Computed values

MgCaSe$_2$ [R$\bar{3}$m, no. 166]
functional: r²SCAN
ε$_{inf}$: 5.45
ionic dielectric constant ε$_{ion}$: 8.24
index of refraction (n): 2.33
optical anisotropy Δn: 0.009
optical reflectivity at photon energies below E$_g$: 0.160
optical polarizability: 13.2 Å³ per formula unit